Calculated properties

crystal; space group; case; functional; remark; result; experimental value
WSeTe; -; sheet, two layers, turned 180°, Te over a hollow; HSE06@PBE; -; calculated smallest valence-to-conduction band gap at the same k-point 1.460 eV; -
RuCaF5; No. 15; -; PBE; -; "density 3.62 g/cm3; decomposition energy ΔE_d (compound minus competing phases) 67 meV per atom; crystal binding energy relative to isolated atoms 4.63 eV per atom; electronic density of states at the Fermi level N(E_F) 0.73 per eV per atom"; -
Mn4AsCl5; Imma; -; r2SCAN+U+rVV10; -; "density 2.37 g/cm3; decomposition energy ΔE_d (compound minus competing phases) 97 meV per atom"; -
Bi2InSbTe6; Cm; sheet, 1 layer; PBE+D3(BJ); -; energy of cleavage 0.45 J/m^2; -
willemite-II Si3N4; -; -; HSE06; -; calculated smallest valence-to-conduction band separation at the same k-point 5.71 eV; Si3N4 (γ, spinel, Fd-3m): band gap = 5.05 eV
AlSb; -; -; PBEsol on HSE06 bands with spin–orbit coupling; -; "directionally averaged electron mobility at 300 K 340.7 cm² V⁻¹ s⁻¹; electron mobility μ_e in the loading direction at T = 300 K 340.7 cm² V⁻¹ s⁻¹; average μ_e perpendicular to the stress direction at T = 300 K 340.7 cm² V⁻¹ s⁻¹; p-type carrier mobility at 300 K (orientational average) 465.1 cm² V⁻¹ s⁻¹; longitudinal hole mobility μ_h (along the stress, T = 300 K) 465.1 cm² V⁻¹ s⁻¹; μ_p (⊥ stress, avg., 300 K) 465.1 cm² V⁻¹ s⁻¹"; electron mobility = 200 cm²/(V s) (ZnS type), hole mobility = 420 cm²/(V s) (ZnS type)
LaN; P63mc; on the lattice of AcN; MACE-MPA-0 (machine-learned potential); -; "shear modulus (VRH average) 19.44 GPa; VRH Young's modulus 52.24 GPa; elastic stiffness constant C11 77.37 GPa; elastic stiffness constant C12 47.34 GPa; elastic stiffness constant C13 44.64 GPa; elastic stiffness constant C33 73.83 GPa"; -
PtZrGe; No. 216; -3% [110] uniaxial strain; PBEsol; -; "density 10.44 g/cm3; avg. NN distance r_NN 2.629 angstrom; distance from germanium to the closest atom in its first coordination shell 2.625 angstrom; first-shell Ge bond distance (max.) 2.670 angstrom; ⟨ε_⊥⟩ 1.010 %"; -
Lu3O4Br; No. 63; -; PBE; -; ΔH_f -3.19 eV per atom; -
K2PtCl6-type K2SiH6; -; -; r2SCAN+rVV10; -; "dn_avg/dP 18.70 10⁻³ per GPa; stress-optical constant C_max 8.3 per TPa; highest AO figure of merit for longitudinal acoustic waves 5.11 10⁻¹⁵ s³/kg; maximum Brillouin figure of merit n⁷p²/(ρv) 201.2 10⁻⁹ m² s/kg"; -
InCo4Y; No. 216; double counting: fixed, kelvin: 600; PBEsol+DMFT at 600 K with a fixed double counting, paramagnetic; -; "energy gap from paramagnetic DMFT 0.0 eV; effective mass enhancement from dynamical mean-field theory 2.3; DMFT Sommerfeld coefficient per mole of formula units 89.1 mJ/(mol K²); largest dynamically screened local magnetic moment along a single axis in the paramagnetic phase (DMFT) 0.7 Bohr magnetons; largest single-axis instantaneous local moment from dynamical mean-field theory 1.57 Bohr magnetons"; -
GaBP2; No. 156; -; r2SCAN; without LO-TO splitting; highest optical phonon frequency at Γ 713 cm^-1; -
Ni(NH3)2I2; C2; -; r2SCAN+rVV10; -; "density 3.29 g/cm3; decomposition energy ΔE_d (compound minus competing phases) 43 meV per atom; crystal binding energy relative to isolated atoms 3.27 eV per atom"; -
Mn5B2P; No. 140; -; r2SCAN; -; V/N 9.9 A^3/atom; -
EuBrF; No. 62; -; r2SCAN; -; "density 6.11 g/cm3; decomposition energy ΔE_d (compound minus competing phases) 49 meV per atom; crystal binding energy relative to isolated atoms 4.70 eV per atom"; -
ordered Mg0.5Zn0.5Pd; No. 225; -; r2SCAN; -; ΔH_f -0.66 eV per atom; -